First-principles data

r2SCAN predicts that Cl in Ru at 400 K has a free energy change per solute atom on segregation from the bulk to grain boundaries of -1.812 eV, a minimum segregation energy of -2.035 eV and a volume increase per atom of solute in solid solution of 3.781 Å^3.
r2SCAN gives Hf in hcp Co at 600 K a free energy change per solute atom on segregation from the bulk to grain boundaries of -0.481 eV, a minimum segregation energy of -0.640 eV and a volume increase per atom of solute in solid solution of 9.970 Å^3.
r2SCAN predicts that Ta with S in solid solution (450 K) has a free energy change per solute atom on segregation from the bulk to grain boundaries of -3.701 eV, a minimum segregation energy of -3.437 eV and a volume increase per atom of solute in solid solution of 18.387 Å^3.